DFT results

We ran r²SCAN + spin-orbit coupling on conduction electrons in AgBiCr₄O₁₄ (I4) (remark: The electrons are so heavy that they may hop rather than move in bands, which the calculation assumes) and found that its maximum power factor divided by relaxation time at 300 K is 4.5 ×10¹⁰ W/(m K² s), its maximum power factor divided by relaxation time at 600 K is 5.5 ×10¹⁰ W/(m K² s) and its maximum power factor divided by relaxation time at 900 K is 6.0 ×10¹⁰ W/(m K² s).
When chalcopyrite TlCuSe₂ is calculated with r²SCAN0, the calculated electronic band gap is 0.65 eV.
We ran a dielectric-dependent hybrid + spin-orbit coupling on β-Al0.25Ga1.75O3/β-Al0.75Ga1.25O3 on β-Al0.75Ga1.25O3(001) and found that its electron barrier from β-Al₀.₂₅Ga₁.₇₅O₃ into β-Al₀.₇₅Ga₁.₂₅O₃ is 0.471 eV, its calculated band gap Eg of β-Al₀.₂₅Ga₁.₇₅O₃ is 5.407 eV and its calculated band gap Eg of β-Al₀.₇₅Ga₁.₂₅O₃ is 5.937 eV.
When Ti₂TaVGe₂ (Immm) is calculated with DFT-PBEsol, the density of states N(E) averaged over approximately EF ± 0.2 eV is 0.556 states/eV per atom, the shear modulus (VRH average) is 74.07 GPa, the Young's modulus (Voigt–Reuss–Hill average) is 192.7 GPa, the Poisson's ratio (Voigt–Reuss–Hill average) is 0.301, the longitudinal sound speed in the polycrystalline material is 5.557 km/s and the transverse sound velocity vt of the polycrystalline aggregate is 2.965 km/s.
When CaLa₂Ag (Immm) is calculated with DFT-r2SCAN, the mean atoms-in-molecules (AIM) basin volume for Ca is 17.6 Å^3, the mean atoms-in-molecules (AIM) basin volume for La is 36.7 Å^3 and the mean atoms-in-molecules (AIM) basin volume for Ag is 37.6 Å^3.
When Ba₄Au₂Zn (Cm) is calculated with DFT-r2SCAN, the magnetic moment is 0.02 μB/atom.
We ran DFT-r2SCAN on La4Sc (R-3m) and found that its La 5d PDOS per atom integrated over occupied states is 2.4, its band center ε_5d − EF of occupied La states is -0.97 eV, its La 4f PDOS per atom integrated over occupied states is 0.1, its band center ε_4f − EF of occupied La states is -0.65 eV, its Sc 3d PDOS per atom integrated over occupied states is 1.6 and its band center ε_3d − EF of occupied Sc states is -0.81 eV.
We ran DFT-r2SCAN on Li2CuAl2 (R-3m) and found that its magnitude of the Cu quadrupole coupling constant is 1.54 MHz, its highest-frequency Cu NQR line is 0.772 MHz, its EFG Vzz (Al) is 1.28 ×10²¹ V/m², its EFG asymmetry parameter η at the Al site is 0.00, its magnitude of the Al quadrupole coupling constant is 4.55 MHz and its highest-frequency Al NQR line is 1.36 MHz.